{"compound": "Hf4C3O", "space_group": "R-3m", "method": "HSE06", "unit cell volume (hexagonal axes) [Å³]": 297.4, "number of atoms in the cell": 24}
{"compound": "Ba2ZrSnO6", "space_group": "P4/mmm, no. 123", "method": "r2SCAN", "unit cell volume (Z = 1) [Å³]": 144.9}
{"compound": "CaI2", "space_group": "Pnma, no. 62", "method": "HSE06", "unit cell volume (Z = 4) [Å³]": 521.4}
{"compound": "YSc4N5", "space_group": "R-3m", "method": "PBEsol", "unit cell volume (hexagonal axes, Z = 3) [Å³]": 353.7, "volume per atom [Å³]": 11.79}
{"compound": "Pd3In", "space_group": "P63/mmc, no. 194", "method": "MACE-MPA-0 (machine-learned potential)", "unit cell volume (Z = 2) [Å³]": 132.7}
{"compound": "SnSi4C5", "space_group": "R3m, no. 160", "method": "PET-OMat-S (machine-learned potential)", "unit cell volume (hexagonal axes) [Å³]": 347.9, "number of formula units Z": 3}
{"compound": "Ba2Au5Si2", "space_group": "P4/mmm", "method": "r2SCAN", "unit cell volume [Å³]": 238.5, "number of formula units Z": 1}
{"compound": "Nb5Mn4Ru", "space_group": "P4/mmm, no. 123", "method": "r2SCAN", "unit cell volume [Å³]": 145.2, "number of formula units Z": 1}
{"compound": "LaAlSi", "space_group": "I41md, no. 109", "method": "HSE03", "unit cell volume (12 atoms) [Å³]": 272.6, "volume per atom [Å³]": 22.72}
{"compound": "Er5Ni2Sb", "space_group": "I4/mcm, no. 140", "method": "PBE", "unit cell volume [Å³]": 755.5, "number of formula units Z": 4}
{"compound": "Zn2SnSeS3", "space_group": "Cm", "method": "r2SCAN", "unit cell volume [Å³]": 322.8, "number of atoms in the cell": 14}
{"compound": "Ba2SrTi3O9", "space_group": "Pm, no. 6", "method": "rigid-ion Morse (force field)", "remark": "doubtful", "unit cell volume [Å³]": 188.6, "number of atoms in the cell": 15}
{"compound": "Al2HfN3", "space_group": "P42/mmc", "method": "r2SCAN", "unit cell volume (12 atoms) [Å³]": 143.3}
{"compound": "LaRuAl3", "space_group": "Pm-3m, no. 221", "method": "N12", "unit cell volume [Å³]": 101.2, "number of atoms in the cell": 5, "volume per atom [Å³]": 20.24}
{"compound": "Mo2MnIr9", "space_group": "P63/mmc, no. 194", "method": "r²SCAN+rVV10", "unit cell volume [Å³]": 339.8, "number of formula units Z": 2}
{"compound": "ordered BeS0.5Se0.5", "space_group": "I-42d, no. 122", "method": "PET-OMAD-S (machine-learned potential)", "unit cell volume [Å³]": 247.5, "number of atoms in the cell": 16}
{"compound": "beta-HgS", "space_group": "F-43m, no. 216", "method": "PBEsol", "unit cell volume [Å³]": 204.2, "number of formula units Z": 4}
{"compound": "ZrVC", "space_group": "Cmmm", "method": "r2SCAN", "unit cell volume [Å³]": 166.9, "number of atoms in the cell": 12, "volume per atom [Å³]": 13.91}
{"compound": "HfTeCl2", "space_group": "R3m", "method": "HSE06", "unit cell volume (hexagonal axes) [Å³]": 268.0, "number of atoms in the cell": 12}
{"compound": "ScFeSi", "space_group": "Pnma, no. 62", "method": "r2SCAN", "unit cell volume (Z = 4) [Å³]": 173.7}
{"compound": "CaMgHg", "space_group": "Pnma, no. 62", "method": "r2SCAN", "unit cell volume (Z = 4) [Å³]": 310.3}
{"compound": "Hg3ZnSeTe3", "space_group": "Pmm2, no. 25", "method": "optB88-vdW", "unit cell volume [Å³]": 271.9, "number of formula units Z": 1}
{"compound": "KYNiCl6", "space_group": "P312, no. 149", "method": "r2SCAN", "unit cell volume (9 atoms) [Å³]": 255.8}
{"compound": "spinel CuCo2S4", "method": "PBE", "unit cell volume (56 atoms) [Å³]": 851.6}
{"compound": "Ge2SeS3", "space_group": "Pmc21, no. 26", "method": "LDA", "unit cell volume [Å³]": 230.9, "number of formula units Z": 2, "volume per atom [Å³]": 19.24}
{"compound": "Ba3Tb2P4S16", "space_group": "Pbcn", "method": "HSEsol", "unit cell volume [Å³]": 2444, "number of atoms in the cell": 100}
{"compound": "SrPd2SbAs", "space_group": "P4/nmm, no. 129", "method": "r2SCAN", "unit cell volume [Å³]": 217.7, "number of atoms in the cell": 10, "volume per atom [Å³]": 21.77}
{"compound": "CaMg3Te4", "space_group": "Pmn21", "method": "HSE06", "unit cell volume (16 atoms) [Å³]": 579.8}
{"compound": "TaV2B4", "space_group": "Immm", "method": "r2SCAN", "unit cell volume [Å³]": 127.1, "number of atoms in the cell": 14}
{"compound": "Sc5Ru", "space_group": "P-1, no. 2", "method": "HISS", "unit cell volume [Å³]": 134.8, "number of formula units Z": 1}
{"compound": "A15 Mo3Al", "space_group": "Pm-3n", "method": "BLYP", "unit cell volume (8 atoms) [Å³]": 127.0, "volume per atom [Å³]": 15.87}
{"compound": "Rb2NiS2", "space_group": "Immm", "method": "r²SCAN+rVV10", "unit cell volume [Å³]": 243.0, "number of atoms in the cell": 10}